{"formula": "Na₂O₂·8H₂O", "sg": "No. 15", "xc": "r²SCAN+rVV10", "DOS effective mass md* of the conduction band [m_e]": 0.85, "effective density of states in the conduction band at room temperature [cm⁻³]": 2e+19, "E_CB2 − E_CB1 [eV]": 0.21, "m*_DOS,h [m_e]": 41, "effective density of states for holes at room temperature [cm⁻³]": 6.6e+21, "energy separation between the two highest valence bands [eV]": 0.00}
{"formula": "Sr₃CoTaO₇ (strontium cobalt tantalum oxide)", "sg": "No. 42", "xc": "r²SCAN+U", "DOS effective mass md* of the conduction band [m_e]": 1.1, "effective density of states in the conduction band at room temperature [cm⁻³]": 3e+19, "energy offset of the next same-spin conduction band [eV]": 0.00, "mh [m_e]": 0.75, "m*_DOS,h [m_e]": 1.5, "effective density of states for holes at room temperature [cm⁻³]": 4.8e+19}
{"formula": "BaF₄GeO", "sg": "No. 57", "xc": "r2SCAN", "DOS effective mass md* of the conduction band [m_e]": 0.58, "effective density of states in the conduction band at room temperature [cm⁻³]": 1.1e+19, "E_CB2 − E_CB1 [eV]": 0.47, "mh [m_e]": 2.0, "m*_DOS,h [m_e]": 7.6, "effective density of states for holes at room temperature [cm⁻³]": 5.2e+20}
{"formula": "Cs-In-Ga compound Cs₃InGa₈", "sg": "No. 119", "xc": "r2SCAN", "DOS effective mass md* of the conduction band [m_e]": 0.68, "effective density of states in the conduction band at room temperature [cm⁻³]": 1.4e+19, "E_CB2 − E_CB1 [eV]": 0.48, "mh [m_e]": 0.22, "m*_DOS,h [m_e]": 1.9, "effective density of states for holes at room temperature [cm⁻³]": 6.6e+19}
{"formula": "BaGaSb₃ (barium gallium antimonide)", "sg": "No. 9", "xc": "r²SCAN+rVV10", "DOS effective mass md* of the conduction band [m_e]": 0.63, "effective density of states in the conduction band at room temperature [cm⁻³]": 1.3e+19, "E_CB2 − E_CB1 [eV]": 0.11, "mh [m_e]": 0.54, "m*_DOS,h [m_e]": 0.98, "effective density of states for holes at room temperature [cm⁻³]": 2.4e+19}
{"formula": "C28H20CuN6O8S2", "sg": "P-1", "xc": "r²SCAN+rVV10", "DOS effective mass md* of the conduction band [m_e]": 13, "effective density of states in the conduction band at room temperature [cm⁻³]": 1.1e+21, "energy offset of the next same-spin conduction band [eV]": 0.07, "spin splitting between the conduction band edges [eV]": 0.01, "mh [m_e]": 22, "m*_DOS,h [m_e]": 6.9}
{"formula": "ZnO (zinc oxide)", "sg": "No. 186", "experiment": "ZnO (wurtzite, P63mc): hole mass = 0.59 m_e", "xc": "r2SCAN", "DOS effective mass md* of the conduction band [m_e]": 0.19, "effective density of states in the conduction band at room temperature [cm⁻³]": 2.1e+18, "E_CB2 − E_CB1 [eV]": 1.12, "mh [m_e]": 2.1, "m*_DOS,h [m_e]": 3.3, "effective density of states for holes at room temperature [cm⁻³]": 1.5e+20}
{"formula": "Cs6CaS4", "sg": "P63mc", "xc": "r²SCAN+rVV10", "DOS effective mass md* of the conduction band [m_e]": 0.54, "effective density of states in the conduction band at room temperature [cm⁻³]": 9.9e+18, "E_CB2 − E_CB1 [eV]": 0.70, "mh [m_e]": 1.8, "m*_DOS,h [m_e]": 1.6, "effective density of states for holes at room temperature [cm⁻³]": 5.2e+19}
{"formula": "KSr2InBr6", "sg": "R3", "xc": "r²SCAN+rVV10", "DOS effective mass md* of the conduction band [m_e]": 0.95, "effective density of states in the conduction band at room temperature [cm⁻³]": 2.3e+19, "E_CB2 − E_CB1 [eV]": 0.89, "mh [m_e]": 4.8, "m*_DOS,h [m_e]": 5.1, "effective density of states for holes at room temperature [cm⁻³]": 2.9e+20}
{"formula": "CsInSb (cesium indium antimonide)", "sg": "No. 12", "xc": "r²SCAN+rVV10", "DOS effective mass md* of the conduction band [m_e]": 0.34, "effective density of states in the conduction band at room temperature [cm⁻³]": 4.9e+18, "E_CB2 − E_CB1 [eV]": 0.86, "mh [m_e]": 0.39, "m*_DOS,h [m_e]": 0.82, "effective density of states for holes at room temperature [cm⁻³]": 1.9e+19}
{"formula": "CuO₈P₂Pb₂", "sg": "No. 12", "xc": "r2SCAN", "DOS effective mass md* of the conduction band [m_e]": 9.7, "effective density of states in the conduction band at room temperature [cm⁻³]": 7.6e+20, "energy offset of the next same-spin conduction band [eV]": 2.33, "mh [m_e]": 8.3, "m*_DOS,h [m_e]": 8.7, "effective density of states for holes at room temperature [cm⁻³]": 6.4e+20}
{"formula": "KPb₂UBr₈ (potassium lead uranium bromide)", "sg": "No. 10", "xc": "r²SCAN+U", "DOS effective mass md* of the conduction band [m_e]": 1.2, "effective density of states in the conduction band at room temperature [cm⁻³]": 3.2e+19, "energy offset of the next same-spin conduction band [eV]": 0.22, "spin splitting between the conduction band edges [eV]": 0.03, "m*_DOS,h [m_e]": 17, "effective density of states for holes at room temperature [cm⁻³]": 1.7e+21}